crystal & symmetry & case & functional & migration barrier for interstitial Cu along the easiest path, by HSE06 [eV] \\
\hline
CoAlO3 & R-3 & ion: Cu, by: interstitial, directions: 1 & a search for hops corrected in HSE06 (with a learned potential, which alone relaxed some or all structures) & 3.17 \\